DFT results

Q: What does hybrid DFT (HSE06) give for the (110) facet of Ca3BN3 (No. 123) (terminated by Ca3BN3 over Ca3BN3, from the bulk band edges)?
A: The surface electron affinity is 1.53 eV.

Task: estimate the hybrid DFT (HSE06) result for P2TeO6F2 (No. 147).
Answer: calculated layer band gap 5.26 eV

Task: estimate the r2SCAN+rVV10 result for AuTa2F12 (No. 2) (remark: without LO-TO splitting).
Answer: highest zone-center phonon 730 cm⁻¹

Task: estimate the DFT (r2SCAN) result for Ni3Cr2Te4 (No. 84).
Answer: largest atomic moment 3.40 μB, magnetisation 0.00 T, size of the spin polarisation at Fermi level 0.00 % and lead of parallel spins over the best other order -59 meV per magnetic atom

Q: What does DFT-PBEsol give for PbCd3Se3Te (No. 25) ((010) biaxial strain, ε = +3%)?
A: The lowest optical phonon at the zone centre (negative if imaginary) is 24.26 cm⁻¹, the mean electronic relative permittivity is 7.920 and the long-wavelength refractive index (mean over directions) is 2.814.

Task: estimate the r2SCAN+rVV10 result for a film of Li(110) on Fe3Si(110).
Answer: work of separation 2.12 J/m², shortest distance across 2.47 Å and contact potential -1.47 eV

Q: What does DFT (r2SCAN) give for La2Pd3Al4Sn (No. 115)?
A: The nearest neighbours (Pd–Al) is 2.46 Å, the nearest neighbours (Al–Sn) is 2.71 Å and the nearest neighbours (La–Al) is 3.32 Å.

Task: estimate the DFT (r2SCAN) result for La3NbO7 (No. 20).
Answer: largest electrons' part of the Pockels coefficient 0.01 pm/V